DFT-r2SCAN gives Mg2Pt3O8 (space group C2/m, #12) (temperature: 300 K) a median speed (heat carriers along the best direction) of 2.6 km/s and a median lifetime (heat carriers along the best direction) of 39 ps.